compound; symmetry; theory; result
orthorhombic Li9SiGe2; Immm; optPBE-vdW; volume of the unit cell (Z = 2) 358.6 Å³
La2NiAlO6; P4/mmm; PBE; volume of the unit cell (10 atoms) 111.8 Å³
chalcopyrite AgAlS2; I-42d; r2SCAN; volume of the unit cell (16 atoms) 339.0 Å³
tetragonal SrAu2As2; P4/nmm; PBEsol; "volume of the unit cell 216.2 Å³; number of atoms in the cell 10"
orthorhombic Mo2SSe3; Pmm2; rev-vdW-DF2; "volume of the unit cell 238.3 Å³; number of formula units Z 2"
BaOsIrB2; Fdd2; r2SCAN; "volume of the unit cell 645.2 Å³; number of atoms in the cell 40"
tetragonal Ti3Mo3C4N2; P4mm; r2SCAN; volume of the unit cell (12 atoms) 120.7 Å³
cubic antiperovskite Sr3SiO; -; HISS+SOC; "volume of the unit cell 126.3 Å³; number of atoms in the cell 5; volume per atom 25.26 Å³"
orthorhombic Ag4Bi; Ccce; PW91; "volume of the unit cell (Z = 4) 442.7 Å³; volume per atom 22.14 Å³"
MnP-type platinum monogermanide; -; PBEsol; volume of the unit cell (8 atoms) 129.4 Å³
DyCu2Al5; Immm; r2SCAN; "volume of the unit cell 265.9 Å³; number of atoms in the cell 16"
A15 Mo3Ge; -; LAK; "volume of the unit cell 125.0 Å³; number of atoms in the cell 8"
orthorhombic Li3Ti3Ir3Sn2Si; Imm2; r2SCAN+D3(BJ)-ATM; "volume of the unit cell 349.4 Å³; number of atoms in the cell 24"
tetragonal Sr2Cu6As5; I4/mmm; PBEsol; "volume of the unit cell 452.6 Å³; number of formula units Z 2"
orthorhombic LaSi3N5; P212121; r2SCAN; "volume of the unit cell 427.3 Å³; number of formula units Z 4; volume per atom 11.87 Å³"
Ca(OH)Cl; P63mc; vdW-DF-cx; "volume of the unit cell (Z = 2) 125.0 Å³; volume per atom 15.63 Å³"
Nd2Zr2O7; Fd-3m; optB86b-vdW; "volume of the unit cell 1225 Å³; number of atoms in the cell 88"
monoclinic CrSi2P2Br2; Cm; r2SCAN; volume of the unit cell (Z = 2) 331.2 Å³
hexagonal ZrWS4; P-6m2; rVV10; "volume of the unit cell 122.3 Å³; number of atoms in the cell 6"
trigonal NiTcI6; P-31m; r2SCAN+U+rVV10; "volume of the unit cell 279.0 Å³; number of atoms in the cell 8"
LaAuGa2Al4; P4/mmm; PBEsol; "volume of the unit cell 152.9 Å³; number of atoms in the cell 8"
trigonal KGaBiH; P3m1; r2SCAN; "volume of the unit cell 103.9 Å³; number of atoms in the cell 4; volume per atom 25.97 Å³"
ScBN2; P3m1; revTPSS; "volume of the unit cell 41.34 Å³; number of formula units Z 1; volume per atom 10.33 Å³"
FeSi-type osmium monosilicide; -; PET-OMat-S (machine-learned potential); "volume of the unit cell 110.2 Å³; number of atoms in the cell 8"